HSE06 gives Al2 Fe1 Ni1 (P4/mmm) a volume of the unit cell of 46.03 Å³, a number of formula units Z of 1 and a volume per atom of 11.51 Å³.